First-principles data

Compound  Space group  System  Theory  Remark  Result  measured
Kr  P6₃/mmc, #194  -  r²SCAN+D4  -  mean atomic volume 46.0 Å³/atom  -
K₂FeF₅  Pnma, #62  -  hybrid DFT (HSE06)  -  ε∞ 2.15; index of refraction (n) 1.47; birefringence Δn 0.013; sub-bandgap reflectance 0.036; αe 7.90 Å³ per formula unit  -
In2W3O12  Ia-3d  -  DFT (r2SCAN)  -  theoretical Eg 4.73 eV  -
In₂SnTe₄  P4̄2m, #111  -  r²SCAN+rVV10  elastically unstable  elastic constant C11 27.6 GPa; elastic constant C12 29.2 GPa; elastic constant C13 15.8 GPa; elastic constant C33 23.5 GPa; elastic constant C44 -29.2 GPa; elastic constant C66 12.6 GPa  -
Ti₆O  Cmmm, #65  -  DFT (r2SCAN)  -  electron-phonon coupling constant λ 0.380; electron mean free path λ (300 K) 3.554 nm  -
YScW2N6  C2/c  -  DFT (r2SCAN)  -  phonon cut-off frequency ν_max 1058 cm^-1; maximum longitudinal phonon frequency at the Gamma point 1054 cm^-1; first moment of the normalized phonon density of states 400 cm^-1; Debye temperature from the first moment of the phonon density of states 767 K; max. phononic bandgap width 155 cm^-1; zero-point energy 74.3 meV per atom  -
TaAlSi  -  (0001) film, about 11 Å thick, with Ga for the outermost Al  DFT (r2SCAN)  doubtful: the average over energy may be far from the value at the Fermi level itself, and can even change the other way  density of states within about 0.2 eV of the Fermi energy 0.442 states/eV per atom  -
YRu3Si2  P6/mmm  -  DFT (r2SCAN)  -  slope of ω(P) for the highest-energy phonon 4.8 cm-1/GPa; −∂ln ν/∂ln V for the topmost phonon mode 2.12; min. Grüneisen γ (modes ≥ 50 cm-1) -0.3; B 192 GPa  -
Na₃ZrV₂S₆  C2/m, #12  -  r²SCAN with spin–orbit coupling  -  magnetocrystalline anisotropy coefficient 0.096 MJ/m³; magnetocrystalline energy 0.068 meV per magnetic atom  -
CrFeAs  P6̄2m, #189  -  DFT (r2SCAN)  -  net magnetic moment μ 0.38 μ_B/atom  -
Ge₃Te₂Se  P3̄m1, #164  electron carriers  r²SCAN with spin–orbit coupling  The undoped crystal's own electrons and holes change the coefficient by 10 μV/K or more up to 10¹⁸ per cm³ at 300 K, up to 10¹⁹ at 600 K and up to 10²⁰ at 900 K, and the second set's often at heavier doping and lower temperature too. Those values, of which some even have their sign reversed, hang on the gap, and on giving electrons and holes the same relaxation time. r2SCAN usually makes a gap too narrow. HSE06 gives these bands a gap of 0.29 eV  highest power factor normalised by the relaxation time at 300 K with a Seebeck coefficient of magnitude no less than 100 microvolts per K 53 ×10¹⁰ W/(m K² s)  -
CaIn₂As₂  P6₃/mmc, #194  -  r²SCAN+rVV10  -  electric field gradient Vzz at Ca 0.46 ×10²¹ V/m²; (Vxx − Vyy)/Vzz at the Ca site 0.00; absolute value of the nuclear quadrupole coupling constant of calcium 0.458 MHz; highest ν_NQR(Ca) 0.098 MHz; electric field gradient Vzz at In -10.4 ×10²¹ V/m²; (Vxx − Vyy)/Vzz at the In site 0.00  -
tetragonal LaOF  -  C atom occupying an O lattice site, under the most favorable growth conditions for the defect  r²SCAN with HSE06 band edges  -  defect formation energy at the valence band maximum (q = +4) -7.63 eV; defect formation energy at the valence band maximum (q = +3) -4.86 eV; defect formation energy at the valence band maximum (q = +2) -2.36 eV; defect formation energy at the valence band maximum (q = +1) 0.52 eV; defect formation energy at the valence band maximum (q = -1) 6.94 eV; defect formation energy at the valence band maximum (q = -2) 10.81 eV  -
Li₂HfCl₆  R3̄, #148  -2% uniaxial deformation along [112̄0]  HSE06+D3  -  lowest zone-centre optic mode frequency (negative when imaginary) 87.01 cm^-1  -
CaAl₂O₄  P2₁, #4  -  DFT (r2SCAN)  -  index of refraction for b-polarized light 1.664  CaAl2O4 (P21/c): refractive index = 1.643 (at 589 nm)
AuAlGeTe₄  I4̄, #82  temperature: 300, mass of: Au, mass: 107.9  Boltzmann equation in r²SCAN+rVV10, with Au's mass set to 107.9  -  orientation-averaged phonon thermal conductivity at 300 K from the Boltzmann transport equation using r²SCAN and a modified mass for one element 2.03 W/m·K; lattice thermal conductivity along the most conductive direction at 300 K (BTE, r2SCAN, atomic mass of one element changed) 2.09 W/m·K; lattice thermal conductivity along the least conductive direction at 300 K (BTE, r2SCAN, one element's atomic mass modified) 1.89 W/m·K; ratio of κph along the most conductive direction to that along the least conductive at 300 K with one element assigned a different mass (Boltzmann transport, r²SCAN meta-GGA) 1.11; r2SCAN BTE isotope-pure κph at T = 300 K, averaged over directions, with one element assigned a different mass 2.05 W/m·K; r²SCAN BTE mode-averaged phonon linewidth normalized by frequency at 300 K with mass substitution on one element 1.96 %  -
Pt₆AuIn  P4/mmm, #123  -  DFT (r2SCAN)  -  ρλ along the worst axis 7.62 ×10⁻¹⁶ Ω m²  -
WMoIrAg  Pmma, #51  -  PET-OMat-S (machine-learned potential)  -  enthalpy of formation 0.16 eV/atom  -
Rb₃Al₂AsSe₃(101) surface  Pnma, #62  -  r²SCAN+rVV10  -  semilocal ionisation potential IP = E_vac − EV 3.11 eV; surface semi-local DFT electron affinity (EA) 0.91 eV  -
Mn₂Fe₄Al₂C  P4/mmm, #123  -  r²SCAN with spin–orbit coupling  -  spin magnetisation 1.71 T  -
Mg6RhAu2  P-3m1  -  DFT (r2SCAN)  -  NN Mg–Rh separation 2.57 Å; NN Mg–Au separation 2.72 Å  -
Sn₄GeTe₄Se  R3m, #160  -  r²SCAN+rVV10 shifted to the HSE06 gap  -  RI (long-wavelength limit) 6.20; ε∞ 38.4; index of refraction at 589 nm 5.39; zero-frequency electronic birefringence Δn(0) 0.285; birefringence at 589 nm 0.716; direct-transition absorption onset at α = 1 × 10⁴ cm⁻¹ 0.53 eV  -
rock salt TaC  -  -  HSEsol  -  elastic tensor component C33 839 GPa; elastic tensor component C44 205 GPa; elastic tensor component C66 205 GPa  C44 = 153 GPa (B1, single crystal, ultrasonics)
Fe₂CoAlC  P4/mmm, #123  -  hybrid DFT (HSE06)  -  density of states within about 0.2 eV of the Fermi energy 0.207 states/eV per atom; spin polarisation of the electronic states near the Fermi level -56.68 %; largest local magnetic moment (spin contribution) 2.391 μ_B  -